Calculated properties

According to DFT-r2SCAN, recoil-free γ-ray resonance absorption by ruthenium-99 in hexagonal P₁₂Ru₁₉Y₅ in No. 189 has an average isomer shift relative to Ru metal of -0.39 mm/s.

According to DFT-r2SCAN, the 99Ru Mössbauer spectrum of Y6Ru5Cu in Immm has an average isomer shift relative to Ru metal of -0.16 mm/s.

At the DFT-r2SCAN level, recoil-free γ-ray resonance absorption by ruthenium-99 in orthorhombic CrGa₅Ru₆ in No. 65 shows an average isomer shift relative to Ru metal of -0.50 mm/s.